LaRh3Pd2 (P6/mmm) | DFT (r2SCAN) | hull distance: 62 meV/atom | E_coh: 5.17 eV per atom | DOS at the Fermi level: 0.79 per eV per atom | unrenormalised electronic heat capacity coefficient: 11.22 mJ/(mol K²) | volumetric mass density: 10.33 g/cm³
Ir1 Mg1 Nb1 Ru1 (F4̄3m) | DFT (r2SCAN) | lowest q = 0 optical phonon frequency ν_opt (minus sign if imaginary): 183.9 cm-1 | average linear thermal expansion coefficient at 300 K: 6.461 10⁻⁶/K | Grüneisen parameter at 300 K: 1.736 | heat capacity at 300 K under constant pressure: 91.84 J/(mol K) | 298.15 K entropy: 111.92 J/(mol K)
Al5 Ba4 Ge1 Sr1 (P6̄m2) | DFT (r2SCAN) | hull distance: 13 meV/atom | E_coh: 3.27 eV per atom | DOS at the Fermi level: 0.25 per eV per atom | unrenormalised electronic heat capacity coefficient: 6.4 mJ/(mol K²) | volumetric mass density: 4.16 g/cm³
CuPSe3 (R-3) | r2SCAN+rVV10 | hull distance: 5 meV/atom | E_coh: 3.28 eV per atom | DOS at the Fermi level: 0.53 per eV per atom | unrenormalised electronic heat capacity coefficient: 6.25 mJ/(mol K²) | volumetric mass density: 5.07 g/cm³